{"compound": "PtNiW", "space_group": "Imm2, #44", "system": "neutral nickel vacancy defect", "method": "r2SCAN", "change of the net moment by a vacancy [μB]": 0.00}
{"compound": "Pt₇Ru", "space_group": "Fm-3m, #225", "system": "neutral platinum vacancy defect", "method": "r2SCAN", "change of the net moment by a vacancy [μB]": 2.05}